With TPSS, we obtain for IrPt$_{4}$Ni$_{3}$Si$_{4}$ in Pm, #6 a density of states within about 0.4 eV of the Fermi level of 0.250 states/eV per atom.

Calculations on Nb$_{2}$MoAl$_{7}$Co in Cm, #8 with vdW-DF-C09 yield a density of states within about 0.4 eV of the Fermi level of 0.461 states/eV per atom.